Computed values

DFT (r2SCAN) predicts that Sc3Mn2Co7 [R-3m, rhombohedral] has a site moments (Mn) of 3.29 μB.
DFT (r2SCAN) gives LaRu2Sn2B [P4/mmm, tetragonal] a states at the Fermi level per eV per atom of its element (La 5d) of 0.70, a states at the Fermi level per eV per atom of its element (La 4f) of 0.086, a states at the Fermi level per eV per atom of its element (Ru 4d) of 0.41, a states at the Fermi level per eV per atom of its element (Sn 5s) of 0.014, a states at the Fermi level per eV per atom of its element (Sn 5p) of 0.21 and a states at the Fermi level per eV per atom of its element (B 2p) of 0.073.
DFT (r2SCAN) predicts that a LiAlCl4(010) slab [P21/c, monoclinic] (top layer Li, then Cl, from the bulk band edges) has a surface electron affinity of 1.92 eV.
DFT (r2SCAN) gives LiSc2SnO [P4/mmm, tetragonal] a plasma frequency of 2.95 eV, a rms Fermi velocity of 3.93 ×10⁵ m/s, a resistivity times mean free path of 22.8 ×10⁻¹⁶ Ω m², a lowest plasma frequency of 2.84 eV, a highest plasma frequency of 3.00 eV and a resistivity times mean free path along best axis of 21.2 ×10⁻¹⁶ Ω m².
DFT (r2SCAN) predicts that Hf26Nb2Mo4C19N13 [P4/mmm, tetragonal] has a formation energy of -1.31 eV/atom.
DFT (r2SCAN) gives Na2SbO(OH)5 [P-1, triclinic] a field gradient Vzz (Sb) of -11.1 ×10²¹ V/m², a field gradient's asymmetry (Sb) of 0.25, a quadrupole coupling size (Sb) of 146 MHz and a highest NQR line (Sb) of 43.2 MHz.
r²SCAN+rVV10 predicts that C14H18BrNO3 [P-1] has a distance to the next valence band of 0.06 eV.
DFT (r2SCAN) predicts that melt-quenched amorphous Si-Al-O-N (cation ratio Si:Al = 94:6, N/(N+O) = 0.87) (remark: a learned potential made the glass) has a static dielectric constant of 8.159.
DFT (r2SCAN) predicts that CuPt-ordered GaAlAs2 (remark: signs depend on the cell's orientation) has a second-harmonic coefficient (d33) of 53.9 pm/V, a second-harmonic coefficient (d22) of -52.2 pm/V and a second-harmonic coefficient (d31) of -35.0 pm/V.
r²SCAN with spin–orbit coupling gives CB electrons in BaSrTa2O7 [Immm, orthorhombic] a Seebeck coefficient at 300 K (doping 1e+18 per cm³) of -484 μV/K, a Seebeck coefficient at 300 K (doping 1e+19 per cm³) of -286 μV/K, a Seebeck coefficient at 300 K (doping 1e+20 per cm³) of -107 μV/K and a Seebeck coefficient at 300 K (doping 1e+21 per cm³) of -21 μV/K.
hybrid DFT (HSE06) predicts that Sn substituting for Ga (site 1 of 2) in Sc3GaO6 [R-3] (1 in 4) (remark: doubtful: it includes the strain energy of another functional's geometry) has a substitution energy of 4.33 eV.
DFT (r2SCAN) gives Sr3Pt4In7 [C2/m, monoclinic] a states at the Fermi level per eV per atom of its element (Sr 4d) of 0.34, a states at the Fermi level per eV per atom of its element (Pt 5d) of 0.21, a states at the Fermi level per eV per atom of its element (In 5s) of 0.050 and a states at the Fermi level per eV per atom of its element (In 5p) of 0.38.